Computed values

DFT (r2SCAN) predicts that LaBO3 in Pnma has a self-trapping energy of the hole polaron of 0.73 eV and a hole polaron level above the VBM of 2.08 eV.
DFT (r2SCAN) gives palmierite-type barium orthovanadate a self-trapping energy of the hole polaron of 0.67 eV and a hole polaron level above the VBM of 2.15 eV.
r2SCAN+rVV10 predicts that monoclinic TlTeF₅ in P2₁/m has a self-trapping energy of the hole polaron of 1.17 eV and a hole polaron level above the VBM of 2.91 eV.
r2SCAN+rVV10 predicts that orthorhombic BaSbF₅ in Pbcm has a self-trapping energy of the hole polaron of 1.29 eV and a hole polaron level above the VBM of 2.99 eV.
DFT (r2SCAN) gives trigonal CaLi₂O₂ in P3̄m1 a self-trapping energy of the hole polaron of 0.46 eV and a hole polaron level above the VBM of 1.62 eV.
DFT (r2SCAN) predicts that monoclinic NaAuI₄O₁₂ in C2 has a self-trapping energy of the hole polaron of 0.71 eV and a hole polaron level above the VBM of 2.02 eV.
DFT (r2SCAN) predicts that trigonal Sc₂AgNaO₄ in P3̄m1 (remark: no self-trapped carrier was found) has a self-trapping energy of the hole polaron of 0.00 eV.